Computed values

With r²SCAN+U, we obtain for ZnMn3F8 in C222 an isochoric specific heat at 298 K of 0.685 J/(g K). Calculations on Mg3PdO2(BO3)2 in C2/m with DFT (r2SCAN) yield an isochoric specific heat at 298 K of 0.681 J/(g K). Calculations on orthorhombic BaMn2O3 in Immm with r²SCAN+U yield an isochoric specific heat at 298 K of 0.440 J/(g K). Calculations on orthorhombic Sm2SiO4Te in Pbcm with DFT (r2SCAN) yield an isochoric specific heat at 298 K of 0.294 J/(g K). With r²SCAN+rVV10, we obtain for C4H4BrCsN2O3 in P21/c an isochoric specific heat at 298 K of 0.530 J/(g K). With r²SCAN+U, we obtain for V2MoSiO6 in P1 an isochoric specific heat at 298 K of 0.544 J/(g K). Calculations on LaMg2MnN4 in Pmn21 with DFT (r2SCAN) yield an isochoric specific heat at 298 K of 0.500 J/(g K). Calculations on quartz-type BPO4 in P3121 with DFT (r2SCAN) yield an isochoric specific heat at 298 K of 0.742 J/(g K). Calculations on orthorhombic Cs3OCl in Pnma with r²SCAN+rVV10 yield an isochoric specific heat at 298 K of 0.270 J/(g K). With r²SCAN+U, we obtain for monoclinic Sr2V3O9 in Cc an isochoric specific heat at 298 K of 0.554 J/(g K). Calculations on orthorhombic CaV2O4 in C222_1 with r²SCAN+U yield an isochoric specific heat at 298 K of 0.647 J/(g K). With r²SCAN+rVV10, we obtain for monoclinic Sr2Ca3Sb4 in P2_1/c an isochoric specific heat at 298 K of 0.278 J/(g K). Calculations on monoclinic CsLi2(OH)3 in P2_1/m with DFT (r2SCAN) yield an isochoric specific heat at 298 K of 0.752 J/(g K). Calculations on orthorhombic CsSm2CuSe4 in Cmcm with r²SCAN+rVV10 yield an isochoric specific heat at 298 K of 0.238 J/(g K). With r²SCAN+rVV10, we obtain for BaYAgTe3 in Cmcm an isochoric specific heat at 298 K of 0.204 J/(g K). Calculations on KPd2F5 in Pnma with DFT (r2SCAN) yield an isochoric specific heat at 298 K of 0.503 J/(g K). Calculations on CeHf3O8 in P1 with DFT (r2SCAN) yield an isochoric specific heat at 298 K of 0.289 J/(g K). Calculations on NaCoF3 in Pnma with r²SCAN+U yield an isochoric specific heat at 298 K of 0.788 J/(g K). Calculations on hexagonal BaPdO3 in P6_3cm with DFT (r2SCAN) yield an isochoric specific heat at 298 K of 0.338 J/(g K). With r²SCAN+rVV10, we obtain for orthorhombic NaCdSb in Pnma an isochoric specific heat at 298 K of 0.284 J/(g K). With r²SCAN+U, we obtain for Ni3(BO3)2 in Pnnm an isochoric specific heat at 298 K of 0.605 J/(g K). With DFT (r2SCAN), we obtain for monoclinic RbNaTiO3 in C2/c an isochoric specific heat at 298 K of 0.589 J/(g K). Calculations on monoclinic LaYO2(O2) in Cm with DFT (r2SCAN) yield an isochoric specific heat at 298 K of 0.417 J/(g K). With DFT (r2SCAN), we obtain for trigonal Ho2O2Se in P-3m1 an isochoric specific heat at 298 K of 0.244 J/(g K). With r²SCAN+rVV10, we obtain for rhombohedral MgCdSeS in R3m an isochoric specific heat at 298 K of 0.372 J/(g K). Calculations on ZnRh2O4 spinel with DFT (r2SCAN) yield an isochoric specific heat at 298 K of 0.385 J/(g K). With DFT (r2SCAN), we obtain for monoclinic Mg2Se3O8 in C2/c an isochoric specific heat at 298 K of 0.583 J/(g K). Calculations on orthorhombic LiSrSb in Pnma with r²SCAN+rVV10 yield an isochoric specific heat at 298 K of 0.323 J/(g K). With r²SCAN+U, we obtain for MgGaVO4 in P4122 an isochoric specific heat at 298 K of 0.606 J/(g K). With DFT (r2SCAN), we obtain for tetragonal Cu2InGaS4 in I-42m an isochoric specific heat at 298 K of 0.411 J/(g K). Calculations on hexagonal BaSn3O4 in P-62c with DFT (r2SCAN) yield an isochoric specific heat at 298 K of 0.306 J/(g K). Calculations on rhombohedral RbHoSe2 in R-3m with r²SCAN+rVV10 yield an isochoric specific heat at 298 K of 0.238 J/(g K).